First-principles data

Q: What does r2SCAN give for GeO2 [I-4m2] (at 600 K)?
A: The median phonon group velocity (heat-carrying modes) is 2.6 km s⁻¹.

Task: estimate the r²SCAN+rVV10 result for ZrS₃ (zirconium trisulfide) [P2₁/m] (for T = 600 K).
Answer: median v_g of heat-carrying phonons along the direction of lowest κ 1.8 km s⁻¹ and τ_median of heat carriers along the axis of smallest κ 28 ps

Task: estimate the r²SCAN+U result for MgCrBO₄ [Pnma] (for T = 300 K).
Answer: median v_g of heat-carrying phonons along the direction of lowest κ 3.6 km s⁻¹ and τ_median of heat carriers along the axis of smallest κ 14 ps

Q: What does r²SCAN+U+rVV10 give for MnSn₂(BO₃)₂ [C2/m] (for T = 300 K)?
A: The median velocity of phonons carrying heat along the best-conducting direction is 1.8 km s⁻¹ and the median relaxation time of heat-carrying phonons along the highest-κ direction is 12 ps.